{"formula": "Si5Ge3Sn2", "sg": "R3m, no. 160", "case": "under 1 GPa pressure", "xc": "GFN1-xTB (tight binding)", "mean atomic volume [Å3/atom]": 24.3}
{"formula": "Mg3Cd2ZnTe6", "sg": "P-4m2, no. 115", "xc": "HSE06 hybrid DFT", "formation energy from the elements [eV atom⁻¹]": -0.81}
{"formula": "Sc3As2S", "sg": "P-3m1", "case": "(10-13) surface", "xc": "r2SCAN meta-GGA", "surface energy γ [J m⁻²]": 0.85}
{"formula": "LiLa3B2O8", "sg": "P-3m1", "xc": "HSE06 hybrid DFT", "calculated bandgap energy [eV]": 5.66}
{"formula": "C6H3I3", "sg": "P212121, no. 19", "xc": "rev-vdW-DF2", "mh* (harmonic average over directions) [m0]": 1.633}
{"formula": "P4/mmm CoPt(001) on Pm-3m ZrIr3(100)", "xc": "r2SCAN+rVV10", "work of separation W_sep [J m⁻²]": 6.24, "shortest interfacial contact distance [Å]": 2.56, "junction contact potential [eV]": -0.804}
{"formula": "FeNiIr2", "sg": "I4/mmm, no. 139", "xc": "r2SCAN meta-GGA", "N(EF) [per eV per atom]": 0.57}
{"formula": "La2RuZn4", "sg": "P4/nmm, no. 129", "xc": "r2SCAN meta-GGA", "formation energy from the elements [eV atom⁻¹]": -0.39}
{"formula": "delafossite CuAlO2", "sg": "R-3m, no. 166", "case": "(11-20)-oriented surface, 8.5-Å-thick slab", "xc": "r2SCAN-L", "valence band maximum below the vacuum level [eV]": 4.65}
{"formula": "Ra5SrS6", "sg": "C2/m, no. 12", "xc": "r2SCAN+rVV10", "distance to the convex hull [meV atom⁻¹]": 20, "E_coh per atom [eV atom⁻¹]": 4.70, "volumetric mass density [g/cm³]": 5.70, "ΔHf (incl. SOC) [eV atom⁻¹]": -2.302}
{"formula": "La2MgAu3Sn4", "sg": "P-4m2, no. 115", "xc": "r2SCAN meta-GGA", "number of 5d electrons per lanthanum atom in filled states": 2.1, "centroid of the occupied La 5d PDOS (EF = 0) [eV]": -2.46, "number of 4f electrons per lanthanum atom in filled states": 0.2, "centroid of the occupied La 4f PDOS (EF = 0) [eV]": -1.59, "number of 5d electrons per gold atom in filled states": 9.6, "centroid of the occupied Au 5d PDOS (EF = 0) [eV]": -5.30}
{"formula": "C15H11ClO2", "sg": "P21, no. 4", "xc": "r2SCAN+rVV10", "electron effective mass along a [m0]": 2.3, "electron mass parallel to the b-axis [m0]": 4.2}
{"formula": "Mg2ZnN2", "sg": "I4/mmm, no. 139", "case": "hydrogen interstitial", "xc": "HSE06 hybrid DFT", "transition level ε(1-/1+) measured from the VBM [eV]": 1.01, "transition level ε(1-/1+) measured down from the CBM [eV]": 0.32}
{"formula": "In3AlP4", "sg": "P-43m", "case": "interstitial In, in the growth that favours it most", "xc": "r2SCAN with HSE06 band edges", "remark": "further charges may be stable", "defect formation energy ΔHD,q (q = -1, EF = EV) [eV]": 6.21, "defect formation energy ΔHD,q (q = -2, EF = EV) [eV]": 8.54, "defect formation energy ΔHD,q (q = -3, EF = EV) [eV]": 11.05}
{"formula": "C17H17N3", "sg": "P-1, no. 2", "xc": "r2SCAN+rVV10", "energy offset between the first and second valence bands [eV]": 0.28}
{"formula": "Se2O5", "sg": "P21/c, no. 14", "case": "neutral selenium monovacancy, in the selenium-rich limit, 4e position at fractional coordinates 0.0, 0.2, 0.13", "xc": "r2SCAN+rVV10", "unrelaxed E_form [eV]": 10.50, "change in net magnetisation [Bohr magnetons]": 2}
{"formula": "HfZrI4Cl2", "sg": "C2, no. 5", "xc": "DFT-LDA", "mean atomic volume [Å3/atom]": 32.2}
{"formula": "IrIn3F", "sg": "Cmmm, no. 65", "xc": "r2SCAN+rVV10", "closest In–F contact distance [Å]": 2.33, "closest Ir–In contact distance [Å]": 2.55}
{"formula": "KSrNb2O6", "sg": "P4/mmm, no. 123", "xc": "r2SCAN meta-GGA", "lowest plasma frequency ωp along any direction [eV]": 3.64, "largest principal plasma frequency [eV]": 3.74, "ρλ product [10⁻¹⁶ Ω m²]": 21.2, "ρ0λ along the optimal transport axis [10⁻¹⁶ Ω m²]": 21.1, "resistivity × electron MFP, worst axis [10⁻¹⁶ Ω m²]": 21.3, "rms Fermi velocity [10⁵ m/s]": 5.92}
{"formula": "CdZnTe2", "sg": "Pmm2, no. 25", "case": "-1% (001) biaxial strain", "xc": "r2SCAN meta-GGA", "mean atomic volume [Å3/atom]": 31.5}
{"formula": "β-(In0.125Ga0.875)2O3/β-Al0.25In0.25Ga1.5O3 heterojunction, pseudomorphic on β-Al0.25In0.25Ga1.5O3(001)", "xc": "a dielectric-dependent hybrid+SOC", "CBO (β-Al0.25In0.25Ga1.5O3 relative to β-(In0.125Ga0.875)2O3) [eV]": 0.160, "calculated Eg(β-(In0.125Ga0.875)2O3) [eV]": 4.78, "calculated Eg(β-Al0.25In0.25Ga1.5O3) [eV]": 4.93}
{"formula": "PtTiS4", "sg": "P4122, no. 91", "case": "(111)-oriented surface", "xc": "r2SCAN+rVV10", "surface energy γ [J m⁻²]": 0.84}
{"formula": "InBiSi2O7", "sg": "C2, no. 5", "xc": "MACE-MPA-0 (machine-learned potential)", "modulus of rigidity (Hill average) [GPa]": 52.60, "aggregate Young's modulus Y (VRH) [GPa]": 137.4, "VRH Poisson's ratio": 0.306, "longitudinal sound velocity vl (polycrystalline) [km/s]": 5.775, "transverse elastic wave velocity in the polycrystal [km/s]": 3.054, "Debye temperature from elastic wave velocities [K]": 430.4}
{"formula": "GeSiO4", "sg": "Cm, no. 8", "case": "Cm-type order, 50% pairs of dissimilar atoms", "xc": "PBE0@PBE", "calculated bandgap energy [eV]": 7.12}